DFT results

VIBr3 in Pmn21 | r2SCAN+U+rVV10 | calculated least direct gap 0.51 eV | calculated band gap with spin-orbit coupling 0.43 eV
triclinic C15H9BrN2O in P-1 | HSE | calculated least direct gap 2.98 eV | calculated band gap with spin-orbit coupling 2.94 eV
Rb2Zn2TeO6 in C2/m | HSE | calculated least direct gap 4.00 eV | calculated band gap with spin-orbit coupling 3.93 eV | calculated least direct gap with spin-orbit coupling 4.01 eV
chalcopyrite BeSnP2 | GW (G0W0 from r2SCAN) | calculated least direct gap 1.91 eV | quasiparticle weight at valence top 0.77 | quasiparticle weight at conduction bottom 0.79 | calculated band gap with spin-orbit coupling 1.79 eV | calculated least direct gap with spin-orbit coupling 1.88 eV
triclinic C16H10F4I2N6O2 in P-1 | HSE | calculated least direct gap 3.68 eV | calculated band gap with spin-orbit coupling 3.48 eV | calculated least direct gap with spin-orbit coupling 3.62 eV
orthorhombic lithium metasilicate (Li2SiO3) in Cmc21 | HSE | calculated least direct gap 7.49 eV
rhombohedral YBiSe3 in R3m | HSE | calculated least direct gap 1.70 eV | calculated band gap with spin-orbit coupling 0.85 eV
rhombohedral Ag2CdMnBr6 in R3 | HSE | calculated least direct gap 2.79 eV